[r2SCAN meta-GGA] Li₂Cu₂NpSe₄ [C2/m]: convex hull distance ΔE_hull = 13 meV/atom, E_coh = 3.91 eV atom⁻¹, ρ = 6.11 g/cm³, E_form (SOC) = -1.073 eV atom⁻¹
[r²SCAN+rVV10] Ba₂Np₃S₈ [C2/m]: convex hull distance ΔE_hull = 79 meV/atom, E_coh = 5.39 eV atom⁻¹, ρ = 5.21 g/cm³
[r2SCAN meta-GGA] Ni13In9 [C2/m]: elastic stiffness constant C46 = 5.0 GPa
[r²SCAN + spin-orbit coupling] epsilon-Ag2V4O11 [C2/m], electrons (remark: The undoped crystal's own electrons and holes change the coefficient by 10 μV/K or more up to 10¹⁸ per cm³ at 600 K and up to 10¹⁹ at 900 K, and the second set's often at heavier doping and lower temperature too. Those values hang on the gap, and on giving electrons and holes the same relaxation time. r2SCAN usually makes a gap too narrow. HSE06 gives these bands a gap of 1.87 eV): thermopower S with 1e+18 carriers/cm³ at room temperature = -639 μV K⁻¹, thermopower S with 1e+19 carriers/cm³ at room temperature = -441 μV K⁻¹, thermopower S with 1e+20 carriers/cm³ at room temperature = -246 μV K⁻¹, thermopower S with 1e+21 carriers/cm³ at room temperature = -66 μV K⁻¹